Crystal	Space group	Functional	Result	measured
ScHf3Pt2	Pmc21	DFT (r2SCAN)	energy above hull 0.0 meV/atom; cohesive energy 6.67 eV/atom; states at Fermi level 0.48 per eV per atom; unenhanced Sommerfeld coefficient 6.78 mJ/(mol K²); density 13.28 g/cm³; formation energy with spin-orbit coupling -0.937 eV/atom	-
Eu4LuS12Sn3	Pmc21, orthorhombic	DFT (r2SCAN)	energy above hull 0.0 meV/atom; cohesive energy 4.48 eV/atom; states at Fermi level 0.81 per eV per atom; unenhanced Sommerfeld coefficient 38.4 mJ/(mol K²); density 5.58 g/cm³; formation energy with spin-orbit coupling -1.566 eV/atom	Eu4LuS12Sn3 (orthorhombic): density 5.595 g/cm³ (calculated from X-ray cell)
BaCu3O12Pd4	Im-3, cubic	DFT (r2SCAN)	energy above hull 33 meV/atom; cohesive energy 4.04 eV/atom; states at Fermi level 0.38 per eV per atom; unenhanced Sommerfeld coefficient 17.8 mJ/(mol K²); density 7.30 g/cm³	-
Ga4Ir2RhSr	R-3m, rhombohedral	DFT (r2SCAN)	energy above hull 62 meV/atom; cohesive energy 4.71 eV/atom; states at Fermi level 0.42 per eV per atom; unenhanced Sommerfeld coefficient 8.00 mJ/(mol K²); density 10 g/cm³; formation energy with spin-orbit coupling -0.593 eV/atom	-
Ir2Ni2Ti3	C2/m, monoclinic	DFT (r2SCAN)	energy above hull 106 meV/atom; cohesive energy 6.02 eV/atom; states at Fermi level 0.68 per eV per atom; unenhanced Sommerfeld coefficient 11.20 mJ/(mol K²); density 11.13 g/cm³; formation energy with spin-orbit coupling -0.641 eV/atom	-
Tb3NiGe2	Pnma	DFT (r2SCAN)	energy above hull 0.0 meV/atom; states at Fermi level 0.39 per eV per atom; unenhanced Sommerfeld coefficient 5.52 mJ/(mol K²); density 8.41 g/cm³; net moment without 4f moments 0.89 μB per formula unit	-
Y2RuIr3P4	P-4m2	DFT (r2SCAN)	energy above hull 21 meV/atom; cohesive energy 6.07 eV/atom; states at Fermi level 0.35 per eV per atom; unenhanced Sommerfeld coefficient 8.3 mJ/(mol K²); density 10.16 g/cm³; formation energy with spin-orbit coupling -1.119 eV/atom	-
BIr6Pa2	Fm-3m, cubic	DFT (r2SCAN)	energy above hull 0.0 meV/atom; cohesive energy 7.70 eV/atom; states at Fermi level 0.47 per eV per atom; unenhanced Sommerfeld coefficient 9.99 mJ/(mol K²); density 18.99 g/cm³; formation energy with spin-orbit coupling -0.854 eV/atom	-
Np2PaS6	Immm, orthorhombic	DFT (r2SCAN)	energy above hull 0.0 meV/atom; cohesive energy 5.60 eV/atom; states at Fermi level 0.47 per eV per atom; unenhanced Sommerfeld coefficient 10.08 mJ/(mol K²); density 7.16 g/cm³; formation energy with spin-orbit coupling -1.920 eV/atom	-
AuCLa3	C2/m, monoclinic	DFT (r2SCAN)	energy above hull 40 meV/atom; cohesive energy 5.03 eV/atom; states at Fermi level 0.53 per eV per atom; unenhanced Sommerfeld coefficient 6.30 mJ/(mol K²); density 7.58 g/cm³; formation energy with spin-orbit coupling -0.472 eV/atom	-
SbTe3Ti3	P63/m, hexagonal	r2SCAN+rVV10	energy above hull 6 meV/atom; cohesive energy 4.36 eV/atom; states at Fermi level 0.39 per eV per atom; unenhanced Sommerfeld coefficient 6.44 mJ/(mol K²); density 5.78 g/cm³; formation energy with spin-orbit coupling -0.777 eV/atom	-
ScCo4Sn2Ge4	I-42m	DFT (r2SCAN)	energy above hull 86 meV/atom; cohesive energy 4.25 eV/atom; states at Fermi level 0.44 per eV per atom; unenhanced Sommerfeld coefficient 11.3 mJ/(mol K²); density 7.68 g/cm³; formation energy with spin-orbit coupling -0.164 eV/atom	-
Ac3N5V	I4/mcm, tetragonal	DFT (r2SCAN)	energy above hull 0.0 meV/atom; cohesive energy 5.71 eV/atom; states at Fermi level 0.32 per eV per atom; unenhanced Sommerfeld coefficient 6.75 mJ/(mol K²); density 8.98 g/cm³; formation energy with spin-orbit coupling -1.360 eV/atom	-
BaInSe2	P21/c, monoclinic	r2SCAN+rVV10	energy above hull 149 meV/atom; cohesive energy 3.96 eV/atom; states at Fermi level 0.12 per eV per atom; unenhanced Sommerfeld coefficient 1.12 mJ/(mol K²); density 5.07 g/cm³	-
TaPt8Zn2	C2/m	DFT (r2SCAN)	energy above hull 89 meV/atom; cohesive energy 5.62 eV/atom; states at Fermi level 0.70 per eV per atom; unenhanced Sommerfeld coefficient 18.1 mJ/(mol K²); density 18.68 g/cm³; formation energy with spin-orbit coupling -0.483 eV/atom	-
AuPd2Y8	C2/m, monoclinic	DFT (r2SCAN)	energy above hull 67 meV/atom; cohesive energy 4.53 eV/atom; states at Fermi level 0.98 per eV per atom; unenhanced Sommerfeld coefficient 25.3 mJ/(mol K²); density 6.24 g/cm³; formation energy with spin-orbit coupling -0.483 eV/atom	-